First-principles data

Ni2 Rh1 Sc8 (C2/m, No. 12); r2SCAN meta-GGA; total spin moment 0.00 μB per formula unit
Co2 Nb1 Ni2 Rh1 (Imm2, No. 44); HISS (remark: another spin order may be lower); net magnetic moment per f.u. 5.87 μB
Cu4 Hf1 Se4 (I4̄2m, No. 121); r2SCAN meta-GGA; net moment per formula unit 0.00 μB
Mg3Pt (P63/mmc); r2SCAN meta-GGA; total spin moment 0.00 μB/formula unit
Gd1 Nb1 Se4 (C2/c, No. 15); MS-B86bl (remark: another spin order may be lower); magnetic moment 7.00 μB per formula unit
Cr3 Cu2 Se8 Ti1 (R3̄m, No. 166); r2SCAN meta-GGA; total spin moment 8.39 μB/formula unit
Ce1 F6 Tl1 (Fm3̄m, No. 225); r2SCAN meta-GGA; net moment per formula unit 1.00 μB
B1 Be1 W2 (Amm2, No. 38); r2SCAN meta-GGA; net moment per formula unit 0.00 μB
As1 Au1 Na2 (P3₁21, No. 152); r2SCAN meta-GGA; magnetic moment per formula unit 0.00 μB
As1 Bi1 Mn2 O6 (Pnma, No. 62); r²SCAN+U; magnetic moment 0.00 μB per formula unit
C2 Cr2 V1 (Cmcm, No. 63); r2SCAN meta-GGA; magnetic moment 0.00 μB/formula unit
Rh2 Te1 (Cmcm, No. 63); DFT (PBE); net magnetic moment 0.00 μB per formula unit
Li3CoMn2O6 (C2); r²SCAN+U; net magnetic moment per f.u. 0.00 μB
SO₂Cl₂ (sulfuryl chloride) (Fdd2, No. 43); r²SCAN+rVV10; total magnetic moment 0.00 μB/formula unit
As1 Cl1 Mg2 (R3̄m, No. 166); HSE06+D3; total spin moment per formula unit 0.00 μB
Ba1 Ca1 F1 La1 O4 Zn1 (Fmmm, No. 69); PBE0; total spin moment 0.00 μB per formula unit
Cu4 Si2 Zr3 (P6̄2m, No. 189); r2SCAN meta-GGA; total spin moment per formula unit 0.00 μB
MnGe (manganese monogermanide) (Pm3̄m, No. 221); r²SCAN-L (remark: another spin order may be lower); magnetic moment per formula unit 0.95 μB
Tb10In3Bi3 (P-62m); r²SCAN+rVV10 (remark: 4f moments left out; the magnetic order is undecided); total spin moment per formula unit 0.89 μB
Bi2 Ca1 Te4 (R3̄m, No. 166); r²SCAN+rVV10; magnetic moment 0.00 μB/formula unit
Al1 As2 Li1 Rb2 (Cmce, No. 64); HSE06+D3; magnetic moment 0.00 μB/formula unit
La4 O15 Sr1 Ti4 (P3̄c1, No. 165); r2SCAN meta-GGA; magnetic moment 0.00 μB/formula unit
PtO(SO4) (C2/c); DFT-LDA; magnetic moment per formula unit 0.00 μB
C3 Sc6 Se2 (C2/m, No. 12); r2SCAN meta-GGA (remark: the magnetic order is undecided); magnetic moment 0.97 μB/formula unit